Formula, Symmetry, Functional, Result
LaSc5Zn6, Immm, r2SCAN meta-GGA, distance between the nearest scandium and zinc atoms 2.81 Å; distance between the nearest lanthanum and zinc atoms 3.10 Å
orthorhombic Cd4Ca, Immm, r2SCAN meta-GGA, shortest Cd–Cd bond length 2.82 Å; distance between the nearest calcium and cadmium atoms 3.34 Å